{"formula": "HfNbC2", "sg": "I4_1/amd", "xc": "AM05", "volume of the conventional unit cell [Å³]": 185.2, "number of atoms in the cell": 16}
{"formula": "InSbNAs", "sg": "P3m1", "xc": "PBEsol", "volume of the conventional unit cell (4 atoms) [Å³]": 89.15}
{"formula": "beta-trilead bis(orthophosphate)", "xc": "PBE", "volume of the conventional unit cell (hexagonal axes, 39 atoms) [Å³]": 555.0}
{"formula": "Ti3VC4", "sg": "I4/mmm", "xc": "r2SCAN", "volume of the conventional unit cell [Å³]": 156.6, "number of atoms in the cell": 16}
{"formula": "BaScP", "sg": "P4/nmm", "xc": "r2SCAN+SOC", "volume of the conventional unit cell [Å³]": 193.7, "number of atoms in the cell": 6, "volume per atom [Å³]": 32.28}
{"formula": "LiHgGa3Sb4", "sg": "P-43m", "xc": "r2SCAN+rVV10", "volume of the conventional unit cell (9 atoms) [Å³]": 247.0}
{"formula": "Li3AgBr4", "sg": "R-3m", "xc": "SevenNet-l3i5+D3(BJ) (machine-learned potential)", "volume of the conventional unit cell (hexagonal axes, Z = 3) [Å³]": 498.7}
{"formula": "tetragonal BaO2", "sg": "I4/mmm", "xc": "MACE-MPA-0+D3(BJ) (machine-learned potential)", "volume of the conventional unit cell [Å³]": 102.5, "number of atoms in the cell": 6, "volume per atom [Å³]": 17.08}